Computed values

r2SCAN gives Sc3PdAuIn3 in P-6 an atomic volume of 20.7 Å³/atom.

r2SCAN predicts that B1 S1 Ta2 in P6_3/mmc has a ρλ figure of merit along the worst transport axis of 18.3 ×10⁻¹⁶ Ω m².